Simulation summary

We ran r2SCAN+rVV10 on double perovskite CuCs2SbCl6 and found that its cell volume V is 1097 Å³ and its number of formula units Z is 4.